Computed values

When the β-calcium tetraborate (100) surface (CaO termination above B, from the bulk band edges) is calculated with hybrid DFT (HSE06), the surface electron affinity is -2.15 eV.

We ran r²SCAN with HSE06 band edges on a N-on-Al antisite defect in indium aluminum nitride InAl$_7$N$_8$ (space group Cm, monoclinic) (on the 4b lattice site at 0.34, 0.25, 0.18) (remark: further charges may be stable) and found that its unpaired electrons (charge +2) is 0.00, its unpaired electrons (charge +1) is 1, its unpaired electrons (charge 0) is 0.00, its unpaired electrons (charge -1) is 1 and its unpaired electrons (charge -2) is 0.00.